Computed values

V4O9 [C2/m, no. 12] by r²SCAN+U → opposite-spin valence band edge below the VBM 1.85 eV, opposite-spin CBM relative to the overall CBM 0.02 eV
Tl2Co(SeO4)2·6H2O [P21/c, no. 14] by r²SCAN+U → opposite-spin valence band edge below the VBM 0.37 eV, opposite-spin CBM relative to the overall CBM 0.06 eV